Ac2PbBiSb3 (P-4m2); r²SCAN+rVV10; magnetic moment per formula unit: 0.00 μB
K2PbCl6 (P312); r²SCAN+rVV10; magnetic moment per formula unit: 0.00 μB
FeCoPdNi (P2/m); DFT (LDA) (remark: another spin order may be lower); magnetic moment per formula unit: 5.34 μB
TcAlB (Cmcm); DFT-r2SCAN; magnetic moment per formula unit: 0.00 μB
Ti₂RuO₇ (Cmc2₁, no. 36); r²SCAN+rVV10; magnetic moment per formula unit: 0.00 μB
BaLaFeBiO6 (Cm); DFT-HSE06; magnetic moment per formula unit: 4.03 μB
Hf₂TiNbAl₂ (P-4m2, no. 115); DFT-r2SCAN (remark: the magnetic order is undecided); magnetic moment per formula unit: 0.00 μB
AlVN₂ (P6₃/mmc, no. 194); DFT-r2SCAN; magnetic moment per formula unit: 0.00 μB
Fe2CoPt (P-6m2); DFT-PBEsol (remark: another spin order may be lower); magnetic moment per formula unit: 7.40 μB
D022 VNi3 (I4/mmm); HSEsol; magnetic moment per formula unit: 0.39 μB
RuIrCo₆ (Pmm2, no. 25); DFT-r2SCAN (remark: another spin order may be lower); magnetic moment per formula unit: 11.03 μB
MgPdF₆ (R-3, no. 148); r²SCAN+rVV10; magnetic moment per formula unit: 0.00 μB
Li₂Au₄S₃ (I-42m, no. 121); DFT-r2SCAN; magnetic moment per formula unit: 0.00 μB
WMo₂N (R-3m, no. 166); DFT-r2SCAN; magnetic moment per formula unit: 0.00 μB
GeSe (P213); DFT-r2SCAN; magnetic moment per formula unit: 0.00 μB
LaZrSn (I4/mmm, no. 139); DFT-r2SCAN; magnetic moment per formula unit: 1.8 μB